| Compound | Symmetry | Case | Method | me* [m_0] |
|---|---|---|---|---|
| Bi2Te2O7 | C2/m | - | r2SCAN | 0.75 |
| Y3Cu3SeS5 | P31m | - | PBEsol | 0.69 |
| lithium disulfide | P63/mmc | +4.5% (0001) biaxial strain | TPSS | 0.65 |
| Rb4LiPu3O12 | Fmm2 | - | r2SCAN | 4.50 |
| CdIn4P4Se | R3m | - | r2SCAN+rVV10 | 0.09 |
| Cs2Sr(N3)4 | Cmcm | - | r2SCAN | 2.50 |
| MgLa2O4 | Cmce | constrained to the MgIn2O4 lattice | LAK | 0.75 |
| PdS2Br6 | P-1 | at 4 GPa | GLLB-SC | 0.49 |
| YAlGeO5 | Pbam | +1.12% shear strain between [100] and [001] | PBEsol | 0.45 |
| Cs2MnSnTe4 | Fddd | - | r2SCAN+rVV10 | 0.34 |
| RbNiSbF6 | P3 | - | r2SCAN+U | 7.80 |
| C19H17N | P21 | - | r2SCAN+rVV10 | 4.80 |
| AgHf2N3 | P-3m1 | constrained to the NaHf2N3 lattice | LDA | 0.89 |
| Mg4CdSe5 | R3m | - | TM | 0.19 |
| Sc3Np(BO3)4 | C2 | - | r2SCAN | 46.00 |
| C10H10N2NiS8 | P21/c | - | r2SCAN+rVV10 | 3.70 |
| LuAlHF5 | I4mm | - | PBEsol | 2.44 |
| Mn2GeTe2F2 | P-4m2 | - | r2SCAN | 1.10 |
| In6TeO12 | R-3 | - | r2SCAN | 0.22 |
| C14H10Br2CuN4 | P21/c | - | r2SCAN+rVV10 | 41.00 |
| C16H13NO3S2 | P21 | - | r2SCAN+rVV10 | 9.70 |
| Cs3Hg2F7 | I4/mmm | - | r2SCAN | 0.55 |
| AgSeCl5 | C2/c | - | r2SCAN+rVV10 | 3.90 |
| Rb2Ce2S5 | Cmce | - | r2SCAN+rVV10 | 21.00 |